Simulation summary

Sulfur substituting for oxygen (S_O) in amorphous Ta0.2857O0.7143 was studied in HSE06 hybrid DFT (remark: this method missed its lab check; a learned potential made the glass), where its trap level σ over sites (vertical transition +1 → 0, energies from E_v) equals 0.34 eV, its trap level σ over sites (vertical transition 0 → +1, energies from E_v) equals 0.26 eV and its trap level σ over sites (vertical transition -1 → 0, energies from E_v) equals 0.31 eV.